[r2SCAN+rVV10] CsP₃O₈ (space group P1̄, #2): conventional cell volume (Z = 2) = 391.0 Å³, volume per atom = 16.29 Å³
[r²SCAN] La₂YRhAl₃Si₂ (space group Amm2, #38): conventional cell volume = 382.3 Å³, number of formula units Z = 2
[HSEsol] K3Au3Sb2 (space group R-3m): conventional cell volume (hexagonal axes, 24 atoms) = 716.2 Å³
[r2SCAN+rVV10] RbNa₂Li₉Si₁₂O₃₀ (space group C2/m, #12): conventional cell volume = 1339 Å³, number of atoms in the cell = 108, volume per atom = 12.40 Å³